tetragonal Ba2SrPt4Sb3 (P-4m2), Sb-121 Mossbauer data by r2SCAN+rVV10 → average isomer shift relative to InSb 1.33 mm/s
tetragonal PrCuSb2 (P4/nmm), Sb-121 Mossbauer data by DFT (r2SCAN) → average isomer shift relative to InSb 0.16 mm/s